Computed values

formula  symmetry  theory  bulk modulus [GPa]
YPSe  P2₁/m  r²SCAN  81